We ran r²SCAN on Y2AuZn3Al4 (P-4m2, #115) and found that its bare conduction-electron plasma energy E_p is 4.92 eV, its minimum Drude plasma frequency over polarization directions is 4.69 eV, its energy of the lowest-lying plasmon is 13.66 eV, its solar absorptance of an opaque sample is 41 %, its T_lum (film thickness 10 nm) is 20 % and its spectral extent of optical hyperbolicity is 0.00 eV.
When La6BiSe8 (Fm-3m, #225) is calculated with MS-PBEl, the average volume per atom is 30.1 Å³/atom.
When Pm-3m LaAlO3(110) on Pm-3m SrTiO3(110) is calculated with r2SCAN+rVV10, the work of interfacial separation is 3.41 J/m2, the minimum distance across the interface d_min is 1.91 angstrom and the interface dipole potential step ΔV is -0.0463 eV.
We ran r2SCAN+U on BaGd2CoO5 (Immm, #71) and found that its Néel temperature is 50 K, its magnetic transition temperature (MFA) is 219 K, its Curie–Weiss θ is -20 K, its magnon bandwidth W is 45 meV, its highest magnon speed is 1.9 km s⁻¹ and its velocity of the slowest spin waves is 0.46 km s⁻¹.